First-principles data

Formula & Symmetry & Case & lab value & Functional & Remark & Result \\
\hline
MnPt$_{2}$O$_{6}$ & P$\bar{3}$1m, no. 162 & - & - & r²SCAN & - & effective mass of electrons 1.10 m0 \\
MnRhP & P$\bar{6}$2m, no. 189 & - & - & r²SCAN & - & manganese 3d density of states at the Fermi energy per eV per manganese atom 0.27; rhodium 4d density of states at the Fermi energy per eV per rhodium atom 0.31; phosphorus 3p density of states at the Fermi energy per eV per phosphorus atom 0.16 \\
HgAsP & R3m & - & - & HSE06, with r2SCAN's spin-orbit correction & - & theoretical absorber energy bandgap (E$_{g}$) in the photodiode 0.83 eV \\
IrSi$_{2}$ & Fm$\bar{3}$m, no. 225 & - & - & sX-LDA & - & volume per atom 14.7 Å³ per atom \\
RbVN$_{2}$ & I$\bar{4}$2d, no. 122 & neutral vanadium monovacancy, under vanadium-rich conditions & - & r²SCAN & - & defect formation enthalpy ΔH$_{f}$ 8.09 eV \\
ordered HfGe$_{0.5}$Si$_{1.5}$ & Pmmn, no. 59 & compare: mixture & - & RPBE & - & V$_{0}$ (RPBE) 17.17 Å³ per atom; ΔE$_{f}$ (RPBE) -0.494 eV/atom \\
GaN (gallium(III) nitride) & - & arsenic–carbon complex (As$_{N}$–C$_{Ga}$) & - & r²SCAN & As_N–C_Ga(+5) may not be converged; As_N–C_Ga can rearrange into a lower defect & (5+/3+) charge transition level above the VBM -0.43 eV \\
AgGeSbO$_{5}$ & C2/c, no. 15 & nitrogen on the oxygen site, frac. coords [0.11, 0.2, 0.62], Wyckoff symbol 8f & - & DD-RSH-CAM & - & (+/0) charge transition level above the VBM 0.33 eV; donor ionization energy (+/0) 3.41 eV; acceptor ionization energy (0/-) 2.36 eV; (0/-) charge transition level below the CBM 1.39 eV \\
MgFeGaO$_{4}$ & P4$_{1}$22, no. 91 & - & - & a learned potential, on slabs that it relaxed and DFT didn't & - & ⟨γ⟩_Wulff (MLIP-relaxed slabs, not DFT-relaxed) 1.793 J m⁻²; area fraction of the dominant facet family in the Wulff shape (MLIP-relaxed slabs, no DFT relaxation) 29 %; equilibrium morphology flatness from MLFF-optimised slabs without DFT re-optimisation 1; elongation of the Wulff construction from slabs optimized with a machine learning interatomic potential but not with DFT 1.07; sphericity of the equilibrium crystal shape from slabs relaxed with a machine-learning potential rather than DFT 0.97 \\
Ti$_{4}$O$_{3}$N & Pm$\bar{3}$m, no. 221 & - & - & r²SCAN & - & interband contribution to ε$_{2}$ at 3 eV 2.3; interband contribution to ε$_{2}$ at 5 eV 1.0 \\
CaZr$_{2}$TeO$_{8}$ & Cmmm, no. 65 & zirconium antisite on the tellurium site & - & r2SCAN with HSE06 band edges & further charges may be stable & number of unpaired electrons in the -1 charge state 1; number of unpaired electrons in the -2 charge state 0.00 \\
CePaSi$_{2}$O$_{8}$ & I$\bar{4}$m2, no. 119 & - & - & HSE & - & theoretical E$_{g}$^dir 1.26 eV \\
Li2BaSiSe4 & I-42m & - & band gap 2.47 eV (tetragonal) & GGA-PBEsol & - & theoretical minimum direct band gap 1.795 eV \\
Zn$_{7}$Ga$_{3}$ & C2/m, no. 12 & - & - & r²SCAN & - & unscreened Drude ħω_p 8.42 eV; lowest principal unscreened plasma frequency 6.49 eV; energy of the lowest plasmon mode 13.12 eV; Q$_{LSP}$ (−ε′/ε″) at 633 nm 0.47; α$_{s}$ (opaque sample) 21 %; daylight transmission at 10 nm thickness 9 % \\
CsCl-type HfPd & - & - & - & r²SCAN & - & interband contribution to ε$_{2}$ at 3 eV 3.1; interband contribution to ε$_{2}$ at 5 eV 13 \\
AgCd2InS4 & I-42m & Mg on In's site, in the growth that favours it most & - & r2SCAN+rVV10 with HSE06 band edges & - & defect formation energy at the valence band maximum (q = +1) 1.78 eV; defect formation energy at the valence band maximum (q = 0) 1.40 eV; defect formation energy at the valence band maximum (q = -1) 1.50 eV \\